| crystal | space group | functional | total magnetic moment [μB/formula unit] |
|---|---|---|---|
| Ti4MoCo | P3m1 | DFT-r2SCAN | 2.08 |